Simulation summary

Task: estimate the r2SCAN result for tetragonal MgIr4Ge6 (magnesium iridium germanide) (#121).
Answer: interband part of Im ε(ω) at a photon energy of 3 eV 13 and interband part of Im ε(ω) at a photon energy of 5 eV 12

Q: What does r2SCAN give for Ba2H3I (P-3m1)?
A: The shear modulus is 16.9 GPa, the Young's modulus is 42.5 GPa, the Poisson's ratio is 0.26, the ρ_calc is 4.71 g cm⁻³, the bulk modulus −V(∂P/∂V) is 29.2 GPa and the Ranganathan–Ostoja-Starzewski anisotropy index is 1.4.